SrLa$_{4}$ON$_{4}$ (space group Immm); HSE06 hybrid DFT; total spin moment per formula unit 0.00 μB
CrFeCoSi (space group F$\bar{4}$3m); DFT-LDA; total spin moment per formula unit 2.98 μB